1. orthorhombic CdSb2 (Pna2_1, no. 33): HSE06 cell volume (12 atoms) 432.0 Å³, volume per atom 36.00 Å³
2. tetragonal Ge3SiTe5 (I4/mcm, no. 140): r2SCAN+rVV10 cell volume 941.8 Å³, number of atoms in the cell 36
3. orthorhombic Ge5La (Immm, no. 71): vdW-DF3-opt1 cell volume 246.8 Å³, number of formula units Z 2, volume per atom 20.57 Å³
4. tetragonal GaInRb2Te4 (I-42m, no. 121): r2SCAN+rVV10 cell volume 557.1 Å³, number of formula units Z 2
5. orthorhombic FeIrO4 (Cmmm, no. 65): r²SCAN cell volume (12 atoms) 125.9 Å³
6. tetragonal BiCa4OSb (I4mm, no. 107): MACE-MPA-0 (machine-learned potential) cell volume 376.3 Å³, number of atoms in the cell 14, volume per atom 26.88 Å³
7. triclinic Mo2O4Sr (P-1, no. 2): r²SCAN cell volume (Z = 2) 180.0 Å³, volume per atom 12.86 Å³
8. zinc blende PbTe: BLYP cell volume (Z = 4) 420.1 Å³, volume per atom 52.51 Å³
9. cubic AlMnPtTa (F-43m, no. 216): RPBE cell volume 241.1 Å³, number of atoms in the cell 16
10. monoclinic Li2S3Si (Cc, no. 9): HSEsol+SOC cell volume (Z = 4) 455.3 Å³, volume per atom 18.97 Å³
11. monoclinic Ir3MgO6 (P2_1, no. 4): r²SCAN cell volume 206.6 Å³, number of formula units Z 2
12. orthorhombic AlTa (Immm, no. 71): optB88-vdW cell volume 139.7 Å³, number of atoms in the cell 8, volume per atom 17.47 Å³